Computed values

Crystal; Space group; Theory; Result
ScNiAs2; I4/mmm; r²SCAN; "Vzz at the Sc nucleus 0.24 ×10²¹ V/m²; asymmetry parameter η of the Sc EFG tensor 0.00; Sc quadrupolar coupling constant CQ (absolute value) 1.26 MHz; highest pure quadrupole resonance frequency of scandium 0.271 MHz; Vzz at the Ni nucleus -0.15 ×10²¹ V/m²; asymmetry parameter η of the Ni EFG tensor 0.00"
MgLa5S8; I-4; r²SCAN; "Vzz at the Mg nucleus 2.15 ×10²¹ V/m²; asymmetry parameter η of the Mg EFG tensor 0.00; Mg quadrupolar coupling constant CQ (absolute value) 10.3 MHz; highest pure quadrupole resonance frequency of magnesium 3.10 MHz"
AlPb2CsCl8; P-1; r2SCAN+rVV10; "Vzz at the Cs nucleus 4.14 ×10²¹ V/m²; asymmetry parameter η of the Cs EFG tensor 0.63; Cs quadrupolar coupling constant CQ (absolute value) 0.344 MHz; highest pure quadrupole resonance frequency of cesium 0.071 MHz; Vzz at the Pb nucleus -14.1 ×10²¹ V/m²; asymmetry parameter η of the Pb EFG tensor 0.97"
Sn3Zr2Sc4N3; C2/c; r²SCAN; "Vzz at the Zr nucleus 3.35 ×10²¹ V/m²; asymmetry parameter η of the Zr EFG tensor 0.14; Zr quadrupolar coupling constant CQ (absolute value) 14.3 MHz; highest pure quadrupole resonance frequency of zirconium 4.27 MHz"
KNb3O6(TeO3)2; Pbcm; r²SCAN; "Vzz at the K nucleus 0.89 ×10²¹ V/m²; asymmetry parameter η of the K EFG tensor 0.93; K quadrupolar coupling constant CQ (absolute value) 1.30 MHz; highest pure quadrupole resonance frequency of potassium 0.735 MHz; Vzz at the Te nucleus -45.5 ×10²¹ V/m²; asymmetry parameter η of the Te EFG tensor 0.11"
NiFe2B; I-4; r²SCAN; "Vzz at the Ni nucleus -1.89 ×10²¹ V/m²; asymmetry parameter η of the Ni EFG tensor 0.46; Ni quadrupolar coupling constant CQ (absolute value) 7.39 MHz; highest pure quadrupole resonance frequency of nickel 3.82 MHz; Vzz at the B nucleus 0.38 ×10²¹ V/m²; asymmetry parameter η of the B EFG tensor 0.48"
UBa2Rb3Te6; C2/m; r2SCAN+rVV10; "Vzz at the Ba nucleus 3.52 ×10²¹ V/m²; asymmetry parameter η of the Ba EFG tensor 0.17; Ba quadrupolar coupling constant CQ (absolute value) 20.1 MHz; highest pure quadrupole resonance frequency of barium 10.1 MHz"
MgCu2GeTe4; I-42m; r2SCAN+rVV10; "Vzz at the Te nucleus 46.4 ×10²¹ V/m²; asymmetry parameter η of the Te EFG tensor 0.02"
FeKH4P4O14; P-1; r2SCAN+U+rVV10; "Vzz at the K nucleus -3.45 ×10²¹ V/m²; asymmetry parameter η of the K EFG tensor 0.12; K quadrupolar coupling constant CQ (absolute value) 5.04 MHz; highest pure quadrupole resonance frequency of potassium 2.52 MHz; Vzz at the Fe nucleus 1.94 ×10²¹ V/m²; asymmetry parameter η of the Fe EFG tensor 0.55"
Ca2TiO4; Fddd; r²SCAN; "Vzz at the Ca nucleus -5.13 ×10²¹ V/m²; asymmetry parameter η of the Ca EFG tensor 0.36; Ca quadrupolar coupling constant CQ (absolute value) 5.06 MHz; highest pure quadrupole resonance frequency of calcium 1.07 MHz; Vzz at the Ti nucleus -5.96 ×10²¹ V/m²; asymmetry parameter η of the Ti EFG tensor 0.83"
FeZnMg30O32; P4/mmm; r2SCAN+U; "Vzz at the Zn nucleus 0.185 ×10²¹ V/m²; asymmetry parameter η of the Zn EFG tensor 0.40; Zn quadrupolar coupling constant CQ (absolute value) 0.546 MHz; highest pure quadrupole resonance frequency of zinc 0.159 MHz; Vzz at the Fe nucleus 19.8 ×10²¹ V/m²; asymmetry parameter η of the Fe EFG tensor 0.08"
CoFe2; I4/mmm; r²SCAN; "Vzz at the Fe nucleus 0.31 ×10²¹ V/m²; asymmetry parameter η of the Fe EFG tensor 0.00; Vzz at the Co nucleus 0.03 ×10²¹ V/m²"
TlCsGe2F6; C2/c; r²SCAN; "Vzz at the Ge nucleus -18.5 ×10²¹ V/m²; asymmetry parameter η of the Ge EFG tensor 0.12; Ge quadrupolar coupling constant CQ (absolute value) 87.7 MHz; highest pure quadrupole resonance frequency of germanium 14.6 MHz"
Pd3NiLa3; Imm2; r²SCAN; "Vzz at the Ni nucleus 5.61 ×10²¹ V/m²; asymmetry parameter η of the Ni EFG tensor 0.66; Ni quadrupolar coupling constant CQ (absolute value) 22.0 MHz; highest pure quadrupole resonance frequency of nickel 11.7 MHz"
C18H12CuN2O2; P2_1/c; r2SCAN+rVV10; "Vzz at the N nucleus -5.49 ×10²¹ V/m²; asymmetry parameter η of the N EFG tensor 0.09; N quadrupolar coupling constant CQ (absolute value) 2.71 MHz; highest pure quadrupole resonance frequency of nitrogen 2.09 MHz; Vzz at the Cu nucleus 3.19 ×10²¹ V/m²; asymmetry parameter η of the Cu EFG tensor 0.73"
ZrGaCuSe3; Cmcm; r²SCAN; "Vzz at the Cu nucleus 0.72 ×10²¹ V/m²; asymmetry parameter η of the Cu EFG tensor 0.62; Cu quadrupolar coupling constant CQ (absolute value) 3.82 MHz; highest pure quadrupole resonance frequency of copper 2.03 MHz; Vzz at the Ga nucleus 1.06 ×10²¹ V/m²; asymmetry parameter η of the Ga EFG tensor 0.48"